r²SCAN predicts that Ti2Mo2In in I4/mmm has a r2SCAN logarithmically averaged phonon energy ħω_log of 18.1 meV, an intrinsic London penetration depth calculated with r²SCAN of 70 nm, an intrinsic coherence length ξ_0 from r²SCAN of 661 nm and a λ⟨ω²⟩ (r2SCAN) of 208 meV².